| crystal | space group | case | functional | result |
|---|---|---|---|---|
| ZrTa3Ga2 (1 1 0) surface | Fmm2 | film 8.9 angstroms in thickness | HISS | theoretical band-gap energy 0.00 eV |
| Ti3NiIr2In2Al | Amm2 | - | DFT (r2SCAN) | V/N 15.9 A^3/atom |
| ZnIn2TeSe3 | P1 | H_i | r2SCAN+rVV10 with HSE06 band edges | E(+1/−1) - E_VBM 1.30 eV; E_CBM - E(+1/−1) 0.36 eV |
| AgScF4 | P21/c | - | DFT (r2SCAN) | modulus of elasticity in shear 20.3 GPa; modulus of elasticity in tension 52.9 GPa; Poisson's ratio σ 0.30; ρ_calc 4.44 g/cm³; bulk modulus 36.5 GPa; Ranganathan–Ostoja-Starzewski anisotropy index 3.3 |